Simulation summary

formula & symmetry & method & result \\
\hline
Ta$_5$GaB$_2$ & No. 140 & r²SCAN & unit cell volume 456.3 Å³; number of atoms in the cell 32 \\
Pb$_3$Hg$_3$S$_2$Te$_4$ & No. 99 & PET-OMat-S (machine-learned potential) & volume of the unit cell (12 atoms) 372.4 Å³; volume per atom 31.04 Å³ \\
HfNbCN & No. 156 & r²SCAN & cell volume 45.64 Å³; number of atoms in the cell 4 \\
cubic lanthanum trihydride & - & r²SCAN & unit cell volume 173.1 Å³; number of atoms in the cell 16 \\
SnO2 & Fd-3m & GGA-PBE & conventional cell volume (Z = 16) 742.2 Å³ \\
TiNbPd2 & Pmmm & r²SCAN & volume of the conventional unit cell (Z = 1) 63.00 Å³; volume per atom 15.75 Å³ \\
HfSn$_2$S$_6$ & No. 162 & LDA & cell volume 194.6 Å³; number of atoms in the cell 9 \\
SrAg$_2$ & No. 227 & vdW-DF-cx & volume of the unit cell (Z = 8) 559.4 Å³; volume per atom 23.31 Å³ \\
In$_2$Te$_2$BrI & No. 8 & SCAN+rVV10 & volume of the conventional unit cell 448.2 Å³; number of formula units Z 2 \\
Cs$_2$TaBr$_2$Cl$_4$ & No. 139 & r2SCAN+rVV10 & volume of the unit cell (Z = 2) 562.3 Å³; volume per atom 31.24 Å³ \\
Sr$_2$Gd$_5$As$_5$O$_2$ & No. 139 & r²SCAN & unit cell volume (28 atoms) 662.5 Å³; volume per atom 23.66 Å³ \\
BaLaVO4 & Cmcm & r²SCAN & unit cell volume 399.3 Å³; number of formula units Z 4 \\
Ta2AgPt5 & P4/mmm & HSE & cell volume V 124.9 Å³; number of formula units Z 1 \\
SnWO4 & I41/amd & r²SCAN & cell volume V (24 atoms) 397.9 Å³ \\
L10 PdAu & P4/mmm & MACE-MPA-0 (machine-learned potential) & volume of the unit cell 33.53 Å³; number of atoms in the cell 2; volume per atom 16.77 Å³ \\
roquesite (copper indium sulfide) & - & PET-MAD-S 1.6 (machine-learned potential) & volume of the unit cell (Z = 4) 339.3 Å³; volume per atom 21.21 Å³ \\
LiCaAs & P-62m & r2SCAN+rVV10 & unit cell volume (Z = 3) 185.8 Å³; volume per atom 20.64 Å³ \\
CrVO4-type indium vanadate & - & PET-OMAD-S+D3(BJ) (machine-learned potential) & unit cell volume (24 atoms) 319.2 Å³ \\
Bi$_6$S$_2$Se$_2$Te$_5$ & No. 12 & PET-MAD-S 1.6+D3(BJ) (machine-learned potential) & conventional cell volume (30 atoms) 960.7 Å³ \\
InGaP$_2$ & No. 156 & MACE-MPA-0 (machine-learned potential) & unit cell volume 95.35 Å³; number of formula units Z 1 \\
Pb2HgO2Cl2 & C2/m & HSEsol & unit cell volume (Z = 2) 301.1 Å³ \\
ordered Mg$_{0.5}$Zn$_{0.5}$S & No. 33 & B3LYP & volume of the conventional unit cell 351.7 Å³; number of atoms in the cell 16 \\
La$_2$Cu$_2$Se$_5$ & No. 84 & HSE & unit cell volume (Z = 2) 455.7 Å³; volume per atom 25.32 Å³ \\
AlB$_2$N$_2$P & No. 156 & GGA-PBEsol & unit-cell volume (12 atoms) 113.2 Å³ \\
cubic germanium monotelluride & No. 225 & r²SCAN & conventional cell volume (Z = 4) 213.4 Å³ \\
MgRh2Bi2 & Pmmn & r²SCAN & volume of the conventional unit cell 206.8 Å³; number of atoms in the cell 10 \\
YCl (yttrium monochloride) & No. 186 & rev-vdW-DF2 & volume of the conventional unit cell (4 atoms) 102.4 Å³; volume per atom 25.60 Å³ \\
K$_2$NaSnF$_8$ & No. 10 & r²SCAN & cell volume V (12 atoms) 203.9 Å³ \\
Mg2TiGeO6 & R3 & GGA-PBE & unit cell volume (hexagonal axes, Z = 3) 310.1 Å³ \\
InGaPAs & P3m1 & GGA-PBE & volume of the conventional unit cell 100.7 Å³; number of atoms in the cell 4 \\
TaNbSe$_3$Te & No. 156 & LDA & cell volume V 131.0 Å³; number of formula units Z 1; volume per atom 21.84 Å³ \\
ordered Hf$_{0.75}$Zr$_{0.25}$Se$_2$ & No. 1 & GGA-PBEsol & unit-cell volume (12 atoms) 266.7 Å³; volume per atom 22.23 Å³ \\